Sc3As2S (C2/m, No. 12) by HSE06 hybrid DFT → unit cell volume 233.3 Å³, number of formula units Z 2
AgPtCu (P4/nmm, No. 129) by DFT-LDA → unit cell volume 83.26 Å³, number of formula units Z 2
CdI (C2/m, No. 12) by r²SCAN+D4 → unit cell volume (8 atoms) 290.1 Å³, volume per atom 36.26 Å³
GaInN2 (R3m, No. 160) by revPBE+D3(BJ) → unit cell volume (hexagonal axes) 164.2 Å³, number of formula units Z 3